Computed values

Q: What does r2SCAN give for orthorhombic VPd5Pt6 (space group Immm, no. 71)?
A: The sizes of spin moments (with spin-orbit coupling, V) is 0.49 μB and the net spin moment (with spin-orbit coupling) is 0.28 μB per formula unit.